Simulation summary

Q: What does r2SCAN+rVV10 give for orthorhombic MgBi2 [Cmcm]?
A: The reflectivity (450 nm) is 61 %, the reflectivity (550 nm) is 68 %, the reflectivity (633 nm) is 71 % and the reflectivity (650 nm) is 71 %.

Task: estimate the r2SCAN+rVV10 result for rhombohedral Nb2CSb2 [R-3m].
Answer: reflectivity (450 nm) 53 %, reflectivity (550 nm) 53 %, reflectivity (633 nm) 53 % and reflectivity (650 nm) 53 %

Task: estimate the r2SCAN+rVV10 and HSE06 result for CuAsF5 [C2/c].
Answer: frequency of the strongest IR mode 212 cm^-1, infrared intensity I_IR of the strongest IR-active phonon 544 km/mol, total infrared intensity 2019 km/mol and highest polar LO phonon frequency 688 cm^-1

Q: What does r2SCAN+rVV10 give for PuS2I2 [C2/m]?
A: The E_hull is 0.0 meV/atom, the E_coh is 3.68 eV per atom, the ρ_calc is 5.45 g/cm³ and the ΔE_f with SOC is -1.133 eV per atom.

Q: What does r2SCAN meta-GGA give for tetragonal Sc3VRu4 [P4/mmm]?
A: The density of states at the Fermi level is 0.40 per eV per atom.

Q: What does r2SCAN meta-GGA give for cubic CoRuAs [F-43m]?
A: The atomic volume is 14.2 Å³/atom.

Task: estimate the r2SCAN meta-GGA result for tetragonal Mg2RhBi [P4/mmm].
Answer: interband ε_2 at 0.5 eV 62, interband ε_2 at 0.75 eV 38, interband ε_2 at 1 eV 22, interband ε_2 at 1.25 eV 17, interband ε_2 at 1.5 eV 16 and interband ε_2 at 2 eV 11

Q: What does r2SCAN meta-GGA give for La2Au2Al3 [C2/m]?
A: The volume-normalised absorption cross-section of a small spherical particle in water over 400–700 nm is 19 μm²/μm³ and the volume-normalised absorption cross-section of a small spherical particle in water over 700–1350 nm is 4.9 μm²/μm³.

Q: What does r2SCAN meta-GGA give for the (11-21) face of trigonal Na3Ge3SbSi2O14 [P321] (remark: may be polar)?
A: The γ_surf is 1.29 J m-2.

Task: estimate the r2SCAN+U result for monoclinic bismuth chromite.
Answer: electron effective mass m_n* (density of states) 0.41 mₑ, conduction-band effective DOS at 300 K 6.7e+18 cm⁻³, energy offset of the next same-spin conduction band 0.44 eV, effective mass of holes 3.1 mₑ, valence band DOS mass 3.9 mₑ and N_v at 300 K 1.9e+20 cm⁻³

Q: What does r2SCAN+rVV10 give for monoclinic RbTlZrS3 [P21/m]?
A: The hole effective mass at 17° from the normal to the ab plane is 0.35 mₑ, the hole effective mass along the b axis is 1.6 mₑ and the hole band mass in a direction inclined at 17° to [100] is 1.6 mₑ.

Q: What does r2SCAN meta-GGA give for tetragonal TiVNi [P4/nmm]?
A: The enthalpy of formation is -0.21 eV per atom.